First-principles data

| Crystal | Space group | System | Theory | Remark | Result |
|---|---|---|---|---|---|
| HoRhGe2 | Immm | - | r²SCAN | - | Ho 5d projected DOS at the Fermi level (states/eV per Ho atom) 0.31; Rh 4d projected DOS at the Fermi level (states/eV per Rh atom) 0.25; Ge 4s projected DOS at the Fermi level (states/eV per Ge atom) 0.021; Ge 4p projected DOS at the Fermi level (states/eV per Ge atom) 0.16 |
| LiBa2B5O10 | P21/m | at 300 K | r²SCAN | - | phonon thermal conductivity along the a axis 3.1 W/m·K; κL along b 1.2 W/m·K; lattice thermal conductivity along the c axis 1.6 W/m·K |
| monoclinic BiRe2O6 | No. 15 | - | r2SCAN with spin–orbit coupling | The undoped crystal's own electrons and holes change the coefficient by 10 μV/K or more up to 10²¹ per cm³ at 300 K, up to 10²¹ at 600 K and up to 10²¹ at 900 K, and the second set's often at heavier doping and lower temperature too. Those values, of which some even have their sign reversed, hang on the overlap, and on giving electrons and holes the same relaxation time. r2SCAN can close a real gap. HSE06 gives these bands no gap | Seebeck coefficient S of the undoped material at 300 K -11 μV K⁻¹; Seebeck coefficient S of the undoped material at 600 K -14 μV K⁻¹; Seebeck coefficient S of the undoped material at 900 K -11 μV K⁻¹ |
| monoclinic Sr2GaGe | No. 11 | - | r²SCAN | - | average volume per atom 29.9 A^3/atom |
| monoclinic RbSrCrO4 | No. 11 | - | r2SCAN with spin–orbit coupling | - | Cr orbital moment for magnetization along [0.14 0 1] -0.009 Bohr magnetons; m_orb(Cr) for M ∥ b -0.007 Bohr magnetons |
| cubic GaAs (110) on triclinic Ca2V2O7 (001) | - | - | r2SCAN+rVV10 | - | interface separation energy 0.42 J/m^2; shortest interatomic distance across the interface 1.94 angstrom; interface dipole (ID) 0.95 eV |
| orthorhombic Rb2MgGaSb2 | No. 72 | - | r2SCAN+rVV10 | - | principal EFG component Vzz at the Rb site 0.88 ×10²¹ V/m²; asymmetry parameter η of the Rb EFG tensor 0.19; magnitude of the Rb quadrupole coupling constant 2.85 MHz; highest nuclear quadrupole resonance frequency of rubidium 1.44 MHz; principal EFG component Vzz at the Mg site 0.20 ×10²¹ V/m²; asymmetry parameter η of the Mg EFG tensor 0.98 |
| trigonal Pt2ScO6 | No. 162 | - | r²SCAN | - | average Bader volume of Pt 11.9 Å³; average Bader volume of Sc 8.7 Å³; average Bader volume of O 11.6 Å³ |
| monoclinic NbV6Mo2 | No. 12 | - | r²SCAN | - | shear modulus 48.5 GPa; Young's modulus 134 GPa; Poisson's ratio 0.38; density 7.60 g/cc; bulk modulus B 190 GPa; universal anisotropy 1.3 |
| orthorhombic CrSBr | No. 59 | - | r2SCAN+rVV10 and HSE06 | - | ωLO,max 389 cm-1 |
| rhombohedral CoMn2TiO6 | No. 146 | - | r2SCAN+U | - | me* (∥ ab) 5.2 m_0; electron effective mass along c 3.1 m_0 |
| orthorhombic BaRhIn3Sn | No. 51 | - | r²SCAN | - | Ba 5d projected DOS at the Fermi level (states/eV per Ba atom) 0.25; Rh 4d projected DOS at the Fermi level (states/eV per Rh atom) 0.39; In 5s projected DOS at the Fermi level (states/eV per In atom) 0.10; In 5p projected DOS at the Fermi level (states/eV per In atom) 0.18; Sn 5s projected DOS at the Fermi level (states/eV per Sn atom) 0.073; Sn 5p projected DOS at the Fermi level (states/eV per Sn atom) 0.24 |
| glassy Ga0.94Hf0.06O1.53 | - | - | r2SCAN+rVV10 | a learned potential made the glass | density 5.626 g/cc; Young's modulus 120.346 GPa; average number of nearest neighbors per cation 4.777; bond length averaged over all bonds 1.912 angstrom; formation energy relative to the pure elements -2.132 eV/atom |
| CuInTe2 | I-42d | Cu 2p core level, reference: copper, in space group 225 | r²SCAN | - | core-level binding energy referenced to the VBM 932.67 eV; chemical shift of the core level -0.03 eV; initial-state BE shift -0.93 eV; final-state screening contribution to the chemical shift 0.89 eV |
| Ba3P3N7 | P2/c | - | r²SCAN | - | αh 3.78; Eb (hole polaron) 210 meV; average ħω_LO 54 meV |
| monoclinic C14H10Br2HgN4S2 | No. 15 | - | r2SCAN+rVV10 shifted to the HSE06 gap | - | n∞ 1.88; optical dielectric constant 3.54; refractive index at 589 nm 1.94; long-wavelength refractive-index anisotropy 0.138; optical birefringence at 589 nm 0.169; Abbe number Vd 19 |